DFT results

ScMgIn (space group No. 107) was studied in PBEsol (remark: the magnetic order is undecided), where its magnetic moment per atom equals 0.00 Bohr magnetons per atom.

Within PBE, UZrN2 (space group No. 166) is found to have a calculated density of 11.20 g cm⁻³, an energy relative to competing phases of -33 meV/atom, an atomization energy per atom of 7.30 eV/atom and a Fermi-level density of states of 1.16 per eV per atom.

A 2D sheet of Cd2AsI (bilayer, parallel stacking, I above a hollow site) was studied in rSCAN, where its calculated minimum direct band gap equals 0.320 eV.

rock-salt TiN was studied in PBE, where its electronic density of states near the Fermi level (within about 0.2 eV) equals 0.429 states/eV per atom and its mean Fermi velocity ⟨vF⟩ equals 6.964 10⁵ m/s.

Within r2SCAN, RbCoBr3 (space group P63/mmc) is found to have a calculated smallest direct band-gap energy Eg,dir of 1.49 eV.

Within r2SCAN, Ni2PdAl2 (space group No. 139) is found to have a cell volume per atom of 12.4 Å^3/atom.

When Zr3N4 (cubic (c-Zr3N4), I-43d) is measured, the band gap is 1.6 eV. Within PBE, Zr3N4 (space group No. 139) is found to have a calculated E_gap of 0.00 eV.

Within PBEsol, at 300 K with vibrations, Zr5Sn3B (space group No. 193) is found to have a PBEsol volume at 300 K including vibrational effects of 20.04 Å^3/atom.